According to r²SCAN+rVV10, Pa-3 PtP2(100) on P63/mmc CuAlO2(10-10) has a work of separation (WoS) of 0.87 J/m2, a shortest interatomic distance across the interface of 1.65 Å and an interface dipole Δ of 1.61 eV.
According to r²SCAN+rVV10, Immm CsS(011) on Pna21 CdP2(110) has a work of separation (WoS) of 0.553 J/m2, a shortest interatomic distance across the interface of 2.63 Å and an interface dipole Δ of -2.25 eV.
At the r²SCAN+rVV10 level, hexagonal Si$_3$N$_4$(10$\bar{1}$0) covered by Zr$_5$Si$_3$(10$\bar{1}$0) (remark: this method failed a lab check: work of separation) shows a work of separation (WoS) of 4.09 J/m2.
At the r²SCAN+rVV10 level, the CuAu(101)/N-terminated Ta$_2$N(0001) interface shows an interfacial cleavage energy of 1.74 J/m2, an interfacial work of adhesion (bounded above by 2γ of the metal) of 1.74 J/m2, a contact angle θ of 76 degrees and an interfacial distance of 1.73 Å.
According to r²SCAN+rVV10, ZnAs(100) covered by TiSi$_2$(021) [Cmcm] (remark: this method failed a lab check: work of separation) has a work of separation (WoS) of 1.21 J/m2.
At the r²SCAN+rVV10 level, Fm-3m SrCl2(110) on Pm-3m SrTiO3(110) shows a work of separation (WoS) of 0.639 J/m2, a shortest interatomic distance across the interface of 2.38 Å and an interface dipole Δ of -0.616 eV.
At the r²SCAN+rVV10 level, AlGa$_3$N$_4$(010) [wurtzite (11-20)] covered by VFeSb(110) shows a work of separation (WoS) of 2.02 J/m2, a shortest interatomic distance across the interface of 1.95 Å and an interface dipole Δ of -0.08 eV.
According to r²SCAN+rVV10, ScTaO$_4$(010) covered by AlF$_3$(01$\bar{1}$2) has a work of separation (WoS) of 1.11 J/m2, a shortest interatomic distance across the interface of 1.91 Å and an interface dipole Δ of 2.54 eV.
At the r²SCAN+rVV10 level, TiCoSb(110) covered by GaSb(110) shows a work of separation (WoS) of 2.35 J/m2, a shortest interatomic distance across the interface of 2.49 Å and an interface dipole Δ of -0.08 eV.
According to r²SCAN+rVV10, Ba$_5$Sb$_4$(201) covered by AgI(110), lattice match 2 has a work of separation (WoS) of 1.09 J/m2, a shortest interatomic distance across the interface of 2.63 Å and an interface dipole Δ of 1.47 eV.
At the r²SCAN+rVV10 level, PrMg(111) covered by Tc(0001) shows a work of separation (WoS) of 2.73 J/m2, a shortest interatomic distance across the interface of 2.55 Å and a Φ(Tc) − Φ(PrMg) of 2.21 eV.
According to r²SCAN+rVV10, Ag$_3$Sn(100) covered by NdCd(110), lattice match 3 has a work of separation (WoS) of 1.92 J/m2, a shortest interatomic distance across the interface of 2.77 Å and a Φ(NdCd) − Φ(Ag$_3$Sn) of -1.17 eV.
At the r²SCAN+rVV10 level, La$_2$O$_2$S(0001) covered by cubic ZrO$_2$(111) shows a work of separation (WoS) of 0.95 J/m2, a shortest interatomic distance across the interface of 2.06 Å and an interface dipole Δ of 1.13 eV.
According to r²SCAN+rVV10, I4/m Hf5Te4(110) on P6/mmm ThNi2(10-11) has a work of separation (WoS) of 1.71 J/m2, a shortest interatomic distance across the interface of 2.55 Å and a Φ(Hf$_5$Te$_4$) − Φ(ThNi$_2$) of 0.16 eV.
According to r²SCAN+rVV10, hexagonal BaNiO₃ (101̄0) on wurtzite-derived Mg₂PN₃ (100) has a work of separation (WoS) of 1.05 J/m2, a shortest interatomic distance across the interface of 2.06 Å and an interface dipole Δ of -1.26 eV.
According to r²SCAN+rVV10, tetragonal ZrO$_2$(001) covered by Pt(100), lattice match 2 (remark: this method failed a lab check: work of separation) has a work of separation (WoS) of 1.50 J/m2.
According to r²SCAN+rVV10, Fm-3m NbC(100) on C2/c LuNbO4(110) (remark: this method failed a lab check: work of separation) has a work of separation (WoS) of 1.00 J/m2.
At the r²SCAN+rVV10 level, TaON(11$\bar{1}$) covered by MoSi$_2$(001) (remark: this method failed a lab check: work of separation) shows a work of separation (WoS) of 2.11 J/m2.
According to r²SCAN+rVV10, Bi$_2$Se$_3$(0001) covered by WSe$_2$(0001) has a work of separation (WoS) of 0.282 J/m2 and a shortest interatomic distance across the interface of 3.48 Å.
According to r²SCAN+rVV10, the Pb(001)/LaB$_6$(111) interface has an interfacial cleavage energy of 0.72 J/m2, an interfacial work of adhesion (bounded above by 2γ of the metal) of 0.72 J/m2, a contact angle θ of 57 degrees and an interfacial distance of 2.50 Å.
According to r²SCAN+rVV10, MgNb$_2$O$_6$(010) covered by MgCu$_2$(110) (remark: this method failed a lab check: work of separation) has a work of separation (WoS) of 1.20 J/m2.
At the r²SCAN+rVV10 level, AgScO$_2$(01$\bar{1}$2) covered by tetragonal BaTiO$_3$(100) shows a work of separation (WoS) of 1.27 J/m2, a shortest interatomic distance across the interface of 1.93 Å and an interface dipole Δ of 0.0789 eV.
According to r²SCAN+rVV10, TlBiTe$_2$(10$\bar{1}$1) covered by Al(100), lattice match 4 (remark: this method failed a lab check: work of separation) has a work of separation (WoS) of 0.731 J/m2.
At the r²SCAN+rVV10 level, Te(10$\bar{1}$0) covered by MoSe$_2$(0001) shows a work of separation (WoS) of 0.29 J/m2, a shortest interatomic distance across the interface of 3.43 Å and an interface dipole Δ of 0.06 eV.